We ran r²SCAN+rVV10 on Ag2ICl (space group I-42d) and found that its volume is 30.0 Å³/atom.